DFT results

crystal, space group, case, method, remark, surface energy [J/m2]
Cs12Ag5BiCuV5Te24, P1, (012) surface, r2SCAN+rVV10, -, 0.23
monoclinic BaSe2O5 (barium diselenite), "P21/c, monoclinic", "(010)-oriented surface, top layer O, then Ba", r²SCAN, -, 0.46
CaMg2S3, Immm, "(010) surface, 8.1 Å film", SCAN+rVV10, doubtful: it includes the strain energy of another functional's geometry, 0.56
tetragonal AuZr2Ge2, "P4/mbm, tetragonal", "(100)-oriented surface, t_film = 6.8 Å", MS1, doubtful: it includes the strain energy of another functional's geometry, 1.65
SrI2, Pbca, (301) surface, r2SCAN+rVV10, perhaps lowered by a distortion, 0.32
trigonal Ni4Co4Fe, "P-3m1, trigonal", (01-12)-oriented surface, r²SCAN, -, 2.35
monoclinic Ni2CsP2, "C2/m, monoclinic", "(001)-oriented surface, non-spin-polarized", r²SCAN, -, 0.35
double perovskite FeSr2SbO6, "P21/c, monoclinic", (012)-oriented surface, r2SCAN+U, -, 1.46
Ca2Ir2GaAl, C2/c, "(001) surface, 6.2 Å film", HSE, doubtful: it includes the strain energy of another functional's geometry, 1.15
monoclinic IrSrBa2O6, "C2/m, monoclinic", (010)-oriented surface, r²SCAN, perhaps lowered by a distortion, 0.97
orthorhombic V2Si, "Pnma, orthorhombic", "(101)-oriented surface, top layer Si, then V", r²SCAN, -, 2.38
Ba3C, P63/mcm, (21-30) surface, r2SCAN+D3, -, 0.29
cubic Ga16Pd7Sc6, "Fm-3m, cubic", (331)-oriented surface, r²SCAN, -, 1.17
tetragonal BiAsO4 (bismuth(III) arsenate), "I41/amd, tetragonal", (100)-oriented surface, r²SCAN, -, 0.41
rhombohedral Zn3Mg2Se4Te, "R3m, rhombohedral", "(11-20)-oriented surface, t_film = 4.1 Å", GGA-PBEsol, -, 0.29
trigonal Ir2YO6, "P-31m, trigonal", (10-11)-oriented surface, r²SCAN, -, 1.26
tetragonal Pt8Co, "I4/mmm, tetragonal", "(301)-oriented surface, top layer Pt8Co, then Pt8Co", r²SCAN, -, 1.73
orthorhombic Ag2GeS2Te, "Imm2, orthorhombic", "(100)-oriented surface, t_film = 8.3 Å", HISS, doubtful: it includes the strain energy of another functional's geometry, 0.28
monoclinic CdAg2SiTe2Se2, "C2, monoclinic", (100)-oriented surface, r2SCAN+rVV10, -, 0.34
rhombohedral BiLuO3, "R3c, rhombohedral", "(11-20)-oriented surface, t_film = 11.8 Å", r²SCAN, -, 1.12
hexagonal Li6AsSb, "P-6m2, hexagonal", "(11-20)-oriented surface, t_film = 4.5 Å", GGA-PBEsol, -, 0.53
orthorhombic Al2Mn3B2, "Cmmm, orthorhombic", "(010)-oriented surface, alternative termination", r²SCAN, -, 1.89
tetragonal Au2Sc2Mg, "P4/mbm, tetragonal", "(100)-oriented surface, t_film = 7.6 Å", MS-B86bl, doubtful: it includes the strain energy of another functional's geometry, 1.49
orthorhombic Sc2SiAs, "Cmcm, orthorhombic", (010)-oriented surface, r2SCAN+rVV10, -, 0.98